We ran DFT-PBEsol on trigonal Cd2HgSeTe2 (P3m1) and found that its cell volume is 194.4 Å³, its number of formula units Z is 1 and its volume per atom is 32.40 Å³.
When rhombohedral CsO3Br (R3m) is calculated with SevenNet-0 (machine-learned potential), the cell volume (hexagonal axes) is 325.8 Å³ and the number of atoms in the cell is 15.
When orthorhombic Sr2SiO4 (Fddd) is calculated with MACE-MPA-0 (machine-learned potential), the cell volume (56 atoms) is 879.2 Å³.
When hexagonal KNi2In9 (P6/mmm) is calculated with DFT-PBEsol, the cell volume is 281.0 Å³, the number of formula units Z is 1 and the volume per atom is 23.42 Å³.
We ran PET-MAD-S 1.6 (machine-learned potential) on tetragonal Mo2WAl (P4/mmm) and found that its cell volume is 61.42 Å³ and its number of formula units Z is 1.
When tetragonal BaCaTi2O6 (P4mm) is calculated with SevenNet-0+D3(BJ) (machine-learned potential), the cell volume is 123.0 Å³ and the number of formula units Z is 1.
When TaNbCuNi (P4mm) is calculated with PET-OMat-S (machine-learned potential), the cell volume (Z = 1) is 59.79 Å³ and the volume per atom is 14.95 Å³.
We ran DFT-r2SCAN on Sc3MgRu2 (P4/mmm) and found that its cell volume is 113.3 Å³ and its number of formula units Z is 1.
We ran rev-vdW-DF2 on cubic Sr3AuN (Pm-3m) and found that its cell volume is 138.6 Å³, its number of atoms in the cell is 5 and its volume per atom is 27.71 Å³.
When orthorhombic RbTlTeO3 (Pmn21) is calculated with DFT-r2SCAN, the cell volume (Z = 2) is 273.1 Å³.
We ran r2SCAN+SOC on cubic BaSr (Fd-3m) and found that its cell volume is 960.7 Å³, its number of formula units Z is 8 and its volume per atom is 60.04 Å³.
When rhombohedral Tl3SbO3 (R3m) is calculated with DFT-HSE06, the cell volume (hexagonal axes, Z = 3) is 487.6 Å³ and the volume per atom is 23.22 Å³.
When tetragonal AuBi (P4/mmm) is calculated with PBE+D3(BJ), the cell volume (2 atoms) is 46.30 Å³.
We ran DFT-PBEsol on C14 HfAl2 (P63/mmc) and found that its cell volume (Z = 4) is 203.0 Å³ and its volume per atom is 16.92 Å³.
When tetragonal Ba2AgZn (P4/mmm) is calculated with DFT-r2SCAN, the cell volume is 135.8 Å³ and the number of formula units Z is 1.
We ran AM05 on rhombohedral Hg4SnS4Te (R3m) and found that its cell volume (hexagonal axes) is 669.9 Å³, its number of atoms in the cell is 30 and its volume per atom is 22.33 Å³.
We ran DFT-r2SCAN on hexagonal Li6AsBi (P-6m2) and found that its cell volume is 146.9 Å³, its number of formula units Z is 1 and its volume per atom is 18.36 Å³.
When monoclinic ordered Sn4BiAs0.5P1.5 (Pm) is calculated with DFT-r2SCAN, the cell volume is 367.2 Å³ and the number of atoms in the cell is 14.
When MgZnF4 (Cmmm) is calculated with DFT (LDA), the cell volume is 129.1 Å³ and the number of formula units Z is 2.
When tetragonal CuAg9 (P4/mmm) is calculated with DFT-r2SCAN, the cell volume is 167.1 Å³ and the number of formula units Z is 1.
When BiI3-type CrCl3 is calculated with DFT-r2SCAN, the cell volume (hexagonal axes, Z = 6) is 564.5 Å³ and the volume per atom is 23.52 Å³.
When monoclinic CrS2O6 (P21/c) is calculated with PBE+U, the cell volume is 263.7 Å³ and the number of atoms in the cell is 18.
We ran DFT-r2SCAN on orthorhombic K2HfF6 (Cmcm) and found that its cell volume (36 atoms) is 513.0 Å³.
We ran WC on cubic ordered Al0.25In0.75Sb (P-43m) and found that its cell volume is 269.2 Å³ and its number of atoms in the cell is 8.
When orthorhombic YbZn (Cmcm) is calculated with DFT-r2SCAN, the cell volume is 190.2 Å³ and the number of atoms in the cell is 8.
We ran PET-OMat-S (machine-learned potential) on tetragonal Co2Rh5Pt (I4/mmm) and found that its cell volume is 217.4 Å³, its number of formula units Z is 2 and its volume per atom is 13.59 Å³.
When tetragonal CeMnSi (P4/nmm) is calculated with DFT-HSE06, the cell volume is 108.9 Å³, the number of formula units Z is 2 and the volume per atom is 18.14 Å³.
When hexagonal Sc2CuS3Se (P-6m2) is calculated with DFT (LDA), the cell volume is 140.4 Å³ and the number of formula units Z is 1.
When rhombohedral Bi2Sn3Sb6 (R3m) is calculated with DFT-HSE06, the cell volume (hexagonal axes, 33 atoms) is 1013 Å³ and the volume per atom is 30.70 Å³.
When cubic LiNi4Sb (F-43m) is calculated with DFT-PBEsol, the cell volume is 300.9 Å³, the number of formula units Z is 4 and the volume per atom is 12.54 Å³.
We ran DFT-PBE on orthorhombic ordered In0.5Al0.5As0.5Sb0.5 (Pmm2) and found that its cell volume is 236.5 Å³ and its number of atoms in the cell is 8.
When rhombohedral IrTe6Br3 (R-3c) is calculated with r2SCAN+D4, the cell volume (hexagonal axes, 60 atoms) is 1883 Å³ and the volume per atom is 31.38 Å³.